Ni4Ti3Si4 (Immm, #71) by r2SCAN → interband contribution to ε_2 at 0.5 eV 62, interband contribution to ε_2 at 0.75 eV 36, interband contribution to ε_2 at 1 eV 34, interband contribution to ε_2 at 1.25 eV 32, interband contribution to ε_2 at 1.5 eV 22, interband contribution to ε_2 at 2 eV 24
CuCoLa4 (P21/m, #11) by r2SCAN → interband contribution to ε_2 at 3 eV 10, interband contribution to ε_2 at 5 eV 4.8
Ca2Ag2Al (C2/m) by r2SCAN → interband contribution to ε_2 at 3 eV 4.0, interband contribution to ε_2 at 5 eV 4.0
RhTi (Cmmm, #65) by r2SCAN → interband contribution to ε_2 at 0.5 eV 32, interband contribution to ε_2 at 0.75 eV 36, interband contribution to ε_2 at 1 eV 38, interband contribution to ε_2 at 1.25 eV 42, interband contribution to ε_2 at 1.5 eV 30, interband contribution to ε_2 at 2 eV 24
Ba2AgZn2 (Amm2) by r2SCAN → interband contribution to ε_2 at 3 eV 4.4, interband contribution to ε_2 at 5 eV 3.1
PdZr2S4 (Fd-3m) by r2SCAN → interband contribution to ε_2 at 3 eV 9.7, interband contribution to ε_2 at 5 eV 6.6
YZrCu (P4/nmm) by r2SCAN → interband contribution to ε_2 at 3 eV 12, interband contribution to ε_2 at 5 eV 7.5
Pd7ZrGe2 (I4/mmm, #139) by r2SCAN → interband contribution to ε_2 at 3 eV 14, interband contribution to ε_2 at 5 eV 7.8
TiNb3V8 (P3m1) by r2SCAN → interband contribution to ε_2 at 0.5 eV 87, interband contribution to ε_2 at 0.75 eV 60, interband contribution to ε_2 at 1 eV 51, interband contribution to ε_2 at 1.25 eV 44, interband contribution to ε_2 at 1.5 eV 44, interband contribution to ε_2 at 2 eV 38
ZnNiCa (Imma, #74) by r2SCAN → interband contribution to ε_2 at 0.5 eV 64, interband contribution to ε_2 at 0.75 eV 46, interband contribution to ε_2 at 1 eV 31, interband contribution to ε_2 at 1.25 eV 22, interband contribution to ε_2 at 1.5 eV 16, interband contribution to ε_2 at 2 eV 14
Sc8P3Se4 (C2/m, #12) by r2SCAN → interband contribution to ε_2 at 0.5 eV 53, interband contribution to ε_2 at 0.75 eV 30, interband contribution to ε_2 at 1 eV 21, interband contribution to ε_2 at 1.25 eV 13, interband contribution to ε_2 at 1.5 eV 9.2, interband contribution to ε_2 at 2 eV 5.3
Ti5P2Te4 (R-3m, #166) by r2SCAN+rVV10 → interband contribution to ε_2 at 0.5 eV 36, interband contribution to ε_2 at 0.75 eV 49, interband contribution to ε_2 at 1 eV 35, interband contribution to ε_2 at 1.25 eV 30, interband contribution to ε_2 at 1.5 eV 22, interband contribution to ε_2 at 2 eV 16
AgAu5Al2 (Immm) by r2SCAN → interband contribution to ε_2 at 3 eV 7.6, interband contribution to ε_2 at 5 eV 4.8
Sr2Na (I4/mmm, #139) by r2SCAN → interband contribution to ε_2 at 0.5 eV 57, interband contribution to ε_2 at 0.75 eV 45, interband contribution to ε_2 at 1 eV 17, interband contribution to ε_2 at 1.25 eV 8.5, interband contribution to ε_2 at 1.5 eV 4.7, interband contribution to ε_2 at 2 eV 2.8
Rh4LaSe8 (R-3m, #166) by r2SCAN → interband contribution to ε_2 at 0.5 eV 14, interband contribution to ε_2 at 0.75 eV 3.4, interband contribution to ε_2 at 1 eV 1.7, interband contribution to ε_2 at 1.25 eV 2.9, interband contribution to ε_2 at 1.5 eV 8.7, interband contribution to ε_2 at 2 eV 15
Zn5Y2Ge (Cmcm, #63) by r2SCAN → interband contribution to ε_2 at 0.5 eV 50, interband contribution to ε_2 at 0.75 eV 45, interband contribution to ε_2 at 1 eV 31, interband contribution to ε_2 at 1.25 eV 33, interband contribution to ε_2 at 1.5 eV 25, interband contribution to ε_2 at 2 eV 21
Sn4InMg8 (Pm-3m, #221) by r2SCAN → interband contribution to ε_2 at 3 eV 23, interband contribution to ε_2 at 5 eV 3.0
TaHf5N6 (C2/m, #12) by r2SCAN → interband contribution to ε_2 at 0.5 eV 127, interband contribution to ε_2 at 0.75 eV 126, interband contribution to ε_2 at 1 eV 44, interband contribution to ε_2 at 1.25 eV 20, interband contribution to ε_2 at 1.5 eV 11, interband contribution to ε_2 at 2 eV 4.3
La2RhPtP2 (P-6m2) by r2SCAN → interband contribution to ε_2 at 3 eV 12, interband contribution to ε_2 at 5 eV 7.9
Pt2Li3P (I41/amd, #141) by r2SCAN → interband contribution to ε_2 at 0.5 eV 39, interband contribution to ε_2 at 0.75 eV 38, interband contribution to ε_2 at 1 eV 27, interband contribution to ε_2 at 1.25 eV 23, interband contribution to ε_2 at 1.5 eV 17, interband contribution to ε_2 at 2 eV 21
TcLaSi (P4/nmm, #129) by r2SCAN → interband contribution to ε_2 at 0.5 eV 52, interband contribution to ε_2 at 0.75 eV 53, interband contribution to ε_2 at 1 eV 37, interband contribution to ε_2 at 1.25 eV 17, interband contribution to ε_2 at 1.5 eV 16, interband contribution to ε_2 at 2 eV 15
Y3Ni2Ir7 (R-3m) by r2SCAN → interband contribution to ε_2 at 0.5 eV 76, interband contribution to ε_2 at 0.75 eV 73, interband contribution to ε_2 at 1 eV 66, interband contribution to ε_2 at 1.25 eV 52, interband contribution to ε_2 at 1.5 eV 44, interband contribution to ε_2 at 2 eV 30
InRhCoZr (F-43m, #216) by r2SCAN → interband contribution to ε_2 at 3 eV 16, interband contribution to ε_2 at 5 eV 10
Zr5YN6 (C2/m, #12) by r2SCAN → interband contribution to ε_2 at 3 eV 0.74, interband contribution to ε_2 at 5 eV 5.0
Al2RuFe (P4/mmm, #123) by r2SCAN → interband contribution to ε_2 at 0.5 eV 71, interband contribution to ε_2 at 0.75 eV 50, interband contribution to ε_2 at 1 eV 27, interband contribution to ε_2 at 1.25 eV 22, interband contribution to ε_2 at 1.5 eV 32, interband contribution to ε_2 at 2 eV 20
Al3ZnLa2 (P63/mmc, #194) by r2SCAN → interband contribution to ε_2 at 3 eV 15, interband contribution to ε_2 at 5 eV 8.6
Pd3S8 (R-3, #148) by r2SCAN → interband contribution to ε_2 at 0.5 eV 57, interband contribution to ε_2 at 0.75 eV 31, interband contribution to ε_2 at 1 eV 22, interband contribution to ε_2 at 1.25 eV 22, interband contribution to ε_2 at 1.5 eV 12, interband contribution to ε_2 at 2 eV 4.9
Pd4Sc3Y (P4/mmm, #123) by r2SCAN → interband contribution to ε_2 at 0.5 eV 8.5, interband contribution to ε_2 at 0.75 eV 4.9, interband contribution to ε_2 at 1 eV 12, interband contribution to ε_2 at 1.25 eV 14, interband contribution to ε_2 at 1.5 eV 9.4, interband contribution to ε_2 at 2 eV 5.8
Al3Sr2 (Fdd2, #43) by r2SCAN → interband contribution to ε_2 at 3 eV 9.5, interband contribution to ε_2 at 5 eV 4.2
SnIn2Mg9 (P4/mmm, #123) by r2SCAN → interband contribution to ε_2 at 3 eV 8.3, interband contribution to ε_2 at 5 eV 1.3
Zr5ZnSb2 (I4/mcm) by r2SCAN → interband contribution to ε_2 at 0.5 eV 70, interband contribution to ε_2 at 0.75 eV 46, interband contribution to ε_2 at 1 eV 37, interband contribution to ε_2 at 1.25 eV 33, interband contribution to ε_2 at 1.5 eV 24, interband contribution to ε_2 at 2 eV 13
Ti3Zn2In (P4/mmm) by r2SCAN → interband contribution to ε_2 at 3 eV 14, interband contribution to ε_2 at 5 eV 9.5